{"formula": "Zr4PdCu3", "sg": "Cm", "xc": "DFT-r2SCAN", "states at the Fermi level per eV per atom of its element (Zr 4d)": 1.03, "states at the Fermi level per eV per atom of its element (Pd 4d)": 0.18, "states at the Fermi level per eV per atom of its element (Cu 3d)": 0.13}
{"formula": "SrSnO3", "sg": "#63", "case": "N_O, Wyck. 8f, x/a = 0, y/b = 0.37, z/c = 0.55", "xc": "r2SCAN with HSE06 band edges", "remark": "further charges may be stable", "zero phonon line (hole capture at charge -1) [eV]": 2.78, "relaxation energy (hole capture at charge -1) [eV]": 0.92, "mean phonon energy (hole capture at charge -1) [meV]": 48, "lower bound on the Huang Rhys factor (hole capture at charge -1)": 19.1, "classical barrier to nonradiative capture (hole capture at charge -1) [eV]": 0.95, "emission peak if radiative (hole capture at charge -1) [eV]": 1.87}
{"formula": "TiNiRhPt", "sg": "Pmmm", "xc": "DFT-r2SCAN", "elastic constant (C44) [GPa]": 171, "elastic constant (C55) [GPa]": 151, "elastic constant (C66) [GPa]": 152}
{"formula": "Pna21 ZnCl2(100) on Pnma GeSe(100)", "xc": "r2SCAN+rVV10 with HSE06 band edges", "valence offset (film less substrate) [eV]": -2.36, "conduction offset (film less substrate) [eV]": 1.88}
{"formula": "BaNi4Sb2", "sg": "#166", "xc": "DFT-r2SCAN", "interband ε2 (0.5 eV)": 46, "interband ε2 (0.75 eV)": 38, "interband ε2 (1 eV)": 30, "interband ε2 (1.25 eV)": 22, "interband ε2 (1.5 eV)": 18, "interband ε2 (2 eV)": 10}
{"formula": "K2BaNpTe4", "sg": "#10", "xc": "r2SCAN+rVV10", "field gradient Vzz (Ba) [×10²¹ V/m²]": -4.50, "field gradient's asymmetry (Ba)": 1, "quadrupole coupling size (Ba) [MHz]": 25.7, "highest NQR line (Ba) [MHz]": 14.8}
{"formula": "BaNp2N4", "sg": "Fd-3m", "xc": "DFT-r2SCAN", "field gradient's asymmetry (N)": 0.00}
{"formula": "AlSiCN", "sg": "Pmn21", "case": "(110) surface", "xc": "DFT-r2SCAN", "surface energy [J/m²]": 2.47}
{"formula": "SrPd4Si", "sg": "#51", "case": "neutral V_Pd (site 1 of 3), vs. pure elements, 24 atoms/cell", "xc": "DFT-HSE06", "remark": "doubtful: it includes the strain energy of another functional's geometry", "formation energy [eV]": 1.79}
{"formula": "Sr2IrO3", "sg": "#71", "xc": "DFT-r2SCAN", "wavelength (dip in reflectance) [nm]": 420, "reflectance (dip in reflectance) [%]": 16}
{"formula": "ZrIrZn", "sg": "#63", "case": "compare: mixture", "xc": "DFT (LDA)", "volume in LDA [Å³ per atom]": 16.29, "formation energy in LDA [eV per atom]": -0.727}
{"formula": "NaIn(TeO3)2", "sg": "#61", "xc": "r2SCANh", "theoretical least direct gap [eV]": 4.31}
{"formula": "CuMoO4-III", "xc": "DFT-r2SCAN", "remark": "without LO-TO splitting", "highest zone-center phonon frequency [cm⁻¹]": 874}
{"formula": "Sr3Cl2F4", "sg": "I4/mmm", "case": "(001) surface", "xc": "r2SCAN+rVV10", "surface ionization energy [eV]": 8.08}
{"formula": "SrEuCu2S2F2", "sg": "P4mm", "xc": "DFT-r2SCAN", "energy above hull [meV/atom]": 38, "cohesive energy [eV/atom]": 4.71, "density [g/cm³]": 5.88}
{"formula": "Sc2Ir5GaB2", "sg": "#127", "xc": "DFT-r2SCAN", "nearest neighbours (Ir–B) [Å]": 2.19, "nearest neighbours (Ir–Ga) [Å]": 2.62, "nearest neighbours (Sc–B) [Å]": 2.64}
{"formula": "AsS2", "sg": "#5", "xc": "DFT-HSE06", "theoretical least direct gap [eV]": 2.50, "theoretical band gap with spin-orbit coupling [eV]": 2.19}
{"formula": "C3H9Cl2CuNO2", "sg": "#14", "xc": "r2SCAN+rVV10", "formation energy [eV per atom]": -0.54}
{"formula": "cassiterite (SnO2)", "case": "N_O–Zn_Sn complex", "xc": "DFT-HSE06", "remark": "N_O–Zn_Sn(+5) may not be converged", "transition level above valence band (+5/+3) [eV]": 0.09, "transition level below conduction band (+5/+3) [eV]": 2.75}
{"formula": "Y2HfSi", "sg": "#139", "xc": "DFT-r2SCAN", "density [g/cm³]": 6.26, "energy above competing phases [meV/atom]": 94, "cohesive energy [eV/atom]": 5.28, "states at Fermi level [per eV per atom]": 0.80}
{"formula": "Hf2Fe3Al", "sg": "#194", "xc": "DFT-r2SCAN", "shear modulus [GPa]": 90.6, "Young's modulus [GPa]": 225, "Poisson ratio": 0.24, "density [g/cm³]": 10.3, "hydrostatic bulk modulus [GPa]": 144, "universal anisotropy index": 0.37}
{"formula": "BaCa2Ga2Ge2", "sg": "Immm", "xc": "DFT-r2SCAN", "unscreened plasma energy of free electrons [eV]": 2.57, "least unscreened plasma energy over polarisations [eV]": 1.11, "lowest plasmon [eV]": 0.74, "interband onset [eV]": 0.64, "width of clear window above plasmon [eV]": 0.00, "sunlight absorbed by an opaque piece [%]": 58}
{"formula": "Ti8C2N3 (110)", "sg": "#12", "case": "film 15.3 angstroms in thickness", "xc": "DFT-r2SCAN", "surface energy [J/m²]": 2.57}
{"formula": "SnP2O7", "sg": "#2", "case": "evaluated at temperature T = 300 K", "xc": "DFT-r2SCAN", "cubic forces at classical thermal displacements percent of harmonic": 13, "four phonon percent of heat carrying phonons scattering": 31, "tunnelling percent of conductivity": 9}
{"formula": "CsTlRuF6", "sg": "#216", "xc": "PBEsol+DMFT", "largest lasting moment of a d shell in the paramagnet [μB]": 1.847, "largest instantaneous moment of a d shell [μB]": 2.082}
{"formula": "SmOF", "sg": "Pnma", "xc": "DFT-r2SCAN", "vibrational free energy (50 K) [meV/atom]": 51, "vibrational free energy (100 K) [meV/atom]": 48, "vibrational free energy (200 K) [meV/atom]": 36, "vibrational free energy (298 K) [meV/atom]": 14, "vibrational free energy (600 K) [meV/atom]": -90, "vibrational free energy (1000 K) [meV/atom]": -287}
{"formula": "ZrTi2Cu2Zn2", "sg": "#12", "xc": "DFT-r2SCAN", "resistivity times mean free path along worst axis [×10⁻¹⁶ Ω m²]": 25.5}
{"formula": "ordered AgSn1.5Ge0.5Te3", "sg": "#12", "xc": "PET-OMAD-S (machine-learned potential)", "shear modulus (Hill average) [GPa]": 22.10, "Young's modulus (Hill average) [GPa]": 57.95, "Poisson's ratio (Hill average)": 0.311, "longitudinal speed of sound in a polycrystal [km/s]": 3.345, "transverse speed of sound in a polycrystal [km/s]": 1.751, "elastic Debye temperature [K]": 194.2}
{"formula": "ZrFe4Al8", "sg": "#139", "xc": "DFT-r2SCAN", "plasma frequency [eV]": 3.65, "rms Fermi velocity [×10⁵ m/s]": 4.26, "resistivity times mean free path [×10⁻¹⁶ Ω m²]": 17.6, "lowest plasma frequency [eV]": 3.15, "highest plasma frequency [eV]": 3.88, "resistivity times mean free path along best axis [×10⁻¹⁶ Ω m²]": 15.8}
{"formula": "ordered K0.5Na2.5H2F", "sg": "#8", "xc": "DFT (LDA)", "volume [Å³ per atom]": 13.2}
{"formula": "LuScN2", "sg": "#12", "xc": "HISS", "volume [Å³ per atom]": 12.3}
{"formula": "Sr4Zn3GaH4", "sg": "#25", "xc": "DFT-r2SCAN", "theoretical band gap [eV]": 0.00}